crystal & symmetry & case & method & remark & result & experiment \\
\hline
In2Ga2AlSb5 & I-4m2 & - & DFT (r2SCAN) & - & coefficient of linear expansion at 300 K averaged over the three principal axes 5.282 ppm/K; Grüneisen parameter at 300 K 0.625; constant-pressure heat capacity (Cp) at 300 K 238.0 J/(mol K); standard entropy at 298.15 K 398.2 J/(mol K) & - \\
Ru$_2$Rh$_2$Co$_3$ & Cm & - & PBEsol+DMFT & - & electronic specific heat coefficient 60.263 mJ/(mol K²) & - \\
Pd3PtAu6 & P21/m & - & DFT (r2SCAN) & - & E$_{hull}$ 29 meV per atom; atomization energy per atom 3.92 eV per atom; DOS(E$_F$) 0.40 per eV per atom; γ$_{band}$ 9.4 mJ/(mol K²); density ρ 17.13 g/cm³; formation energy with SOC -0.073 eV per atom & - \\
NH$_4$Ni(HCO$_2$)Cl$_2$ & C2/c & - & r2SCAN+U+rVV10 & - & vibrational entropy S$_{vib}$ at T = 50 K 18 J/(mol K); vibrational entropy S$_{vib}$ at T = 100 K 60 J/(mol K); vibrational entropy S$_{vib}$ at T = 200 K 140 J/(mol K); vibrational entropy S$_{vib}$ at T = 298 K 200 J/(mol K); vibrational entropy S$_{vib}$ at T = 600 K 329 J/(mol K); vibrational entropy S$_{vib}$ at T = 1000 K 444 J/(mol K) & - \\
GeSi5 & P3m1 & - & DFT-PBEsol & - & lowest zone-center optical phonon frequency (negative if imaginary) 84.18 cm^-1; coefficient of linear expansion at 300 K averaged over the three principal axes 2.734 ppm/K; linear thermal expansion coefficient perpendicular to the c axis at 300 K 2.602 ppm/K; α$_c$ at 300 K 2.997 ppm/K; Grüneisen parameter at 300 K 0.441; constant-pressure heat capacity (Cp) at 300 K 123.12 J/(mol K) & - \\
V$_3$W$_4$Cr & P4/mmm & - & DFT (r2SCAN) & - & E$_{hull}$ 42 meV per atom; atomization energy per atom 6.21 eV per atom; DOS(E$_F$) 0.51 per eV per atom; γ$_{band}$ 9.68 mJ/(mol K²); density ρ 13.73 g/cm³; formation energy with SOC -0.032 eV per atom & - \\
a-Y$_{0.63}$Sc$_{0.21}$Zr$_{0.09}$Hf$_{0.07}$O$_{1.58}$ & - & - & r2SCAN+rVV10 & a learned potential made the glass & vibrational entropy at 300 K 2.44 k_B per atom; ZPVE 62.2 meV per atom & - \\
CuGaSnSe$_4$ & I$\bar{4}$ & - & r2SCAN+rVV10 & - & vibrational entropy S$_{vib}$ at T = 50 K 38.5 J/(mol K); vibrational entropy S$_{vib}$ at T = 100 K 102.2 J/(mol K); vibrational entropy S$_{vib}$ at T = 200 K 199.5 J/(mol K); vibrational entropy S$_{vib}$ at T = 298 K 263.9 J/(mol K); vibrational entropy S$_{vib}$ at T = 600 K 382.9 J/(mol K); vibrational entropy S$_{vib}$ at T = 1000 K 471.1 J/(mol K) & - \\
Nb$_3$Pd$_2$ & I4/mmm & - & DFT (r2SCAN) & - & E$_{hull}$ 24 meV per atom; atomization energy per atom 5.76 eV per atom; DOS(E$_F$) 0.79 per eV per atom; γ$_{band}$ 9.30 mJ/(mol K²); density ρ 9.88 g/cm³ & Nb0.6Pd0.4 (alloy, α-Mn type, I-43m): density 10.2 g/cm³; Nb0.6Pd0.4 (alloy, σ, P42/mnm): Sommerfeld coefficient 2.66 mJ/(mol K²) \\
Ba$_3$Cu$_2$Ge$_4$ & C2/m & - & DFT (r2SCAN) & - & E$_{hull}$ 29 meV per atom; atomization energy per atom 3.80 eV per atom; DOS(E$_F$) 0.65 per eV per atom; γ$_{band}$ 13.77 mJ/(mol K²); density ρ 5.76 g/cm³ & - \\
LiCeSbO & P4/nmm & - & DFT (r2SCAN) & - & E$_{hull}$ 34 meV per atom; atomization energy per atom 4.78 eV per atom; DOS(E$_F$) 0.58 per eV per atom; γ$_{band}$ 5.48 mJ/(mol K²); density ρ 5.78 g/cm³; formation energy with SOC -2.050 eV per atom & - \\
FeNi$_4$Ga & C2/m & - & DFT (r2SCAN) & - & E$_{hull}$ 81 meV per atom; atomization energy per atom 4.50 eV per atom; DOS(E$_F$) 0.67 per eV per atom; γ$_{band}$ 9.42 mJ/(mol K²); density ρ 8.91 g/cm³ & - \\
YCuIn$_2$ & I4/mmm & - & DFT (r2SCAN) & - & E$_{hull}$ 20 meV per atom; atomization energy per atom 3.65 eV per atom; DOS(E$_F$) 0.28 per eV per atom; γ$_{band}$ 2.60 mJ/(mol K²); density ρ 7.42 g/cm³ & - \\
rhombohedral beta-CuCNS & - & - & PET-OMAD-S (machine-learned potential) & - & lowest zone-center optical phonon frequency (negative if imaginary) 117.2 cm^-1; coefficient of linear expansion at 300 K averaged over the three principal axes 7.571 ppm/K; linear thermal expansion coefficient perpendicular to the c axis at 300 K 16.01 ppm/K; α$_c$ at 300 K -9.312 ppm/K; Grüneisen parameter at 300 K 0.525; constant-pressure heat capacity (Cp) at 300 K 78.28 J/(mol K) & - \\
Mn2FeAl3 & P4/mmm & - & DFT (r2SCAN) & - & E$_{hull}$ 17 meV per atom; atomization energy per atom 3.93 eV per atom; DOS(E$_F$) 0.48 per eV per atom; γ$_{band}$ 6.78 mJ/(mol K²); density ρ 5.15 g/cm³ & - \\
Zr$_3$GeO$_8$ & I$\bar{4}$2m & - & harmonic phonons in HSE06 (as a correction to r2SCAN's) & - & phonon entropy at 298 K calculated with the HSE06 hybrid functional 203 J/(mol K); lattice heat capacity at 298 K from HSE06 harmonic phonons 218 J/(mol K); ω$_{upper}$/ω$_{lower}$ of the lowest phonon gap (HSE06, 1 if none) 1.02; ω$_{max}$(Γ) (HSE06, no LO-TO splitting) 777 cm^-1; largest imaginary phonon frequency (HSE06, given as negative, 0 if none) 0 cm^-1; lowest ω$_{opt}$(Γ) from HSE06 (< 0 if imaginary) 129 cm^-1 & - \\
HfTiSbAs & P$\bar{6}$m2 & - & DFT (r2SCAN) & - & E$_{hull}$ 2 meV per atom; atomization energy per atom 5.00 eV per atom; DOS(E$_F$) 0.34 per eV per atom; γ$_{band}$ 3.24 mJ/(mol K²); density ρ 8.61 g/cm³; formation energy with SOC -0.884 eV per atom & - \\
La$_4$RhAu$_3$ & Pmm2 & - & DFT (r2SCAN) & - & E$_{hull}$ 4 meV per atom; atomization energy per atom 4.80 eV per atom; DOS(E$_F$) 0.70 per eV per atom; γ$_{band}$ 13.12 mJ/(mol K²); density ρ 9.68 g/cm³; formation energy with SOC -0.895 eV per atom & - \\
Fe$_3$Al$_2$Sn & P$\bar{3}$m1 & - & PBEsol+DMFT & - & electronic specific heat coefficient 31.146 mJ/(mol K²) & - \\
Co$_4$PtAl$_5$ & P4/mmm & - & PBEsol+DMFT & - & electronic specific heat coefficient 8.72 mJ/(mol K²) & - \\
KNiP$_3$O$_9$ & R3 & - & r2SCAN+U & - & constant-volume heat capacity (Cv, 50 K) 38 J/(mol K); constant-volume heat capacity (Cv, 100 K) 97 J/(mol K); constant-volume heat capacity (Cv, 200 K) 176 J/(mol K); constant-volume heat capacity (Cv, 298 K) 225 J/(mol K); constant-volume heat capacity (Cv, 600 K) 298 J/(mol K); constant-volume heat capacity (Cv, 1000 K) 328 J/(mol K) & - \\
PdCu$_2$Te$_6$ & P$\bar{3}$1m & (0001)-plane biaxial strain: +0.5% & PBEsol+DMFT & - & electronic specific heat coefficient 10.602 mJ/(mol K²) & - \\
Mg14HfSb & Amm2 & - & DFT (r2SCAN) & - & E$_{hull}$ 92 meV per atom; atomization energy per atom 2.06 eV per atom; DOS(E$_F$) 0.46 per eV per atom; γ$_{band}$ 17.6 mJ/(mol K²); density ρ 2.99 g/cm³; formation energy with SOC -0.005 eV per atom & - \\
orthorhombic AgInS$_2$ & - & - & r2SCAN, harmonic, at constant volume & - & harmonic heat capacity C$_V$ at 298 K (r2SCAN) 92.4 J/(mol K) & - \\
H$_2$V$_2$O$_5$ & C2/m & +2.4% biaxial strain parallel to (001), zero out-of-plane strain & PBEsol+DMFT & - & electronic specific heat coefficient 95.94 mJ/(mol K²) & - \\
TaNiGa & Cmcm & (010)-plane biaxial strain: -3% & PBEsol+DMFT & - & electronic specific heat coefficient 3.354 mJ/(mol K²) & - \\
Nb$_2$Pd$_3$ & Fmmm & - & PBEsol+DMFT & - & electronic specific heat coefficient 8.220 mJ/(mol K²) & - \\
Pu$_2$RuAg & P4/mmm & - & DFT (r2SCAN) & - & E$_{hull}$ 12 meV per atom; atomization energy per atom 4.12 eV per atom; DOS(E$_F$) 1.06 per eV per atom; γ$_{band}$ 9.96 mJ/(mol K²); density ρ 13 g/cm³; formation energy with SOC -0.207 eV per atom & - \\
NaRuS$_2$ & P$\bar{3}$m1 & - & PBEsol+DMFT & - & electronic specific heat coefficient 17.288 mJ/(mol K²) & - \\
Ba$_2$Sr$_3$Ge$_3$Si$_4$ & P$\bar{6}$2m & - & DFT (r2SCAN) & - & E$_{hull}$ 2 meV per atom; atomization energy per atom 3.90 eV per atom; DOS(E$_F$) 0.24 per eV per atom; γ$_{band}$ 6.8 mJ/(mol K²); density ρ 4.42 g/cm³ & - \\
a-Al$_{0.82}$Zr$_{0.18}$O$_x$ & - & - & r2SCAN+rVV10 & a learned potential made the glass & vibrational entropy at 300 K 1.67 k_B per atom; ZPVE 86.7 meV per atom & - \\
Sc$_4$HfSb$_5$ & Immm & - & r2SCAN+rVV10 & - & E$_{hull}$ 19 meV per atom; atomization energy per atom 4.77 eV per atom; DOS(E$_F$) 0.25 per eV per atom; γ$_{band}$ 5.8 mJ/(mol K²); density ρ 6.47 g/cm³; formation energy with SOC -1.017 eV per atom & - \\